First-principles data

compound, symmetry, theory, states at Fermi level with spin-orbit coupling [per eV per atom]
Ni₄ZnSb, C2/m, r2SCAN, 0.62
Cs₃Pu₄Br₁₂, Immm, r²SCAN+rVV10, 0.76